Computed values

orthorhombic Y4PdGe3 in Pmm2 by r2SCAN => energy above the convex hull 70 meV per atom, cohesive energy (E_coh) 4.98 eV atom⁻¹, N(E_F) 0.64 per eV per atom, band-structure Sommerfeld coefficient γ_band 12.16 mJ/(mol K²), volumetric mass density 6.15 g/cm³
cubic UFe2Zn20 in Fd-3m by r2SCAN => energy above the convex hull 33 meV per atom, cohesive energy (E_coh) 1.98 eV atom⁻¹, N(E_F) 0.32 per eV per atom, band-structure Sommerfeld coefficient γ_band 17.2 mJ/(mol K²), volumetric mass density 8.09 g/cm³, formation energy per atom including spin-orbit coupling -0.054 eV atom⁻¹
monoclinic Cu2AlSe2S in Cc by r2SCAN => energy above the convex hull 13 meV per atom, cohesive energy (E_coh) 3.86 eV atom⁻¹, N(E_F) 0.55 per eV per atom, band-structure Sommerfeld coefficient γ_band 7.80 mJ/(mol K²), volumetric mass density 4.74 g/cm³
monoclinic LaNi9Si3 in C2/m by r2SCAN => energy above the convex hull 102 meV per atom, cohesive energy (E_coh) 5.01 eV atom⁻¹, N(E_F) 0.61 per eV per atom, band-structure Sommerfeld coefficient γ_band 18.6 mJ/(mol K²), volumetric mass density 7.86 g/cm³
tetragonal Ca2Ni3PtSi4 in P-4m2 by r2SCAN => energy above the convex hull 12 meV per atom, cohesive energy (E_coh) 4.98 eV atom⁻¹, N(E_F) 0.47 per eV per atom, band-structure Sommerfeld coefficient γ_band 11.0 mJ/(mol K²), volumetric mass density 6.07 g/cm³, formation energy per atom including spin-orbit coupling -0.729 eV atom⁻¹
Lu2Ir2O7 in Fd-3m by r2SCAN => energy above the convex hull 2 meV per atom, cohesive energy (E_coh) 6.16 eV atom⁻¹, N(E_F) 0.24 per eV per atom, band-structure Sommerfeld coefficient γ_band 6.2 mJ/(mol K²), volumetric mass density 11.02 g/cm³, formation energy per atom including spin-orbit coupling -2.287 eV atom⁻¹
orthorhombic Ca2Cu2In in Immm by r2SCAN => energy above the convex hull 22 meV per atom, cohesive energy (E_coh) 3.17 eV atom⁻¹, N(E_F) 0.37 per eV per atom, band-structure Sommerfeld coefficient γ_band 4.35 mJ/(mol K²), volumetric mass density 4.80 g/cm³
tetragonal LaRhPtIn2 in P4/nmm by r2SCAN => energy above the convex hull 77 meV per atom, cohesive energy (E_coh) 4.76 eV atom⁻¹, N(E_F) 0.55 per eV per atom, band-structure Sommerfeld coefficient γ_band 6.50 mJ/(mol K²), volumetric mass density 9.86 g/cm³, formation energy per atom including spin-orbit coupling -0.781 eV atom⁻¹
rhombohedral BaZnAl2 in R3m by r2SCAN => energy above the convex hull 91 meV per atom, cohesive energy (E_coh) 2.87 eV atom⁻¹, N(E_F) 0.49 per eV per atom, band-structure Sommerfeld coefficient γ_band 4.60 mJ/(mol K²), volumetric mass density 4.09 g/cm³
tetragonal Ni5SiAs in P4/mmm by r2SCAN => energy above the convex hull 15 meV per atom, cohesive energy (E_coh) 4.74 eV atom⁻¹, N(E_F) 0.56 per eV per atom, band-structure Sommerfeld coefficient γ_band 9.31 mJ/(mol K²), volumetric mass density 8.13 g/cm³
orthorhombic Rh6CuAl5 in Cmmm by r2SCAN => energy above the convex hull 0.0 meV per atom, cohesive energy (E_coh) 5.55 eV atom⁻¹, N(E_F) 0.24 per eV per atom, band-structure Sommerfeld coefficient γ_band 6.8 mJ/(mol K²), volumetric mass density 8.63 g/cm³
monoclinic La6Bi5Te in C2/m by r2SCAN+rVV10 => energy above the convex hull 0.0 meV per atom, cohesive energy (E_coh) 4.80 eV atom⁻¹, N(E_F) 0.24 per eV per atom, band-structure Sommerfeld coefficient γ_band 6.8 mJ/(mol K²), volumetric mass density 7.73 g/cm³, formation energy per atom including spin-orbit coupling -1.404 eV atom⁻¹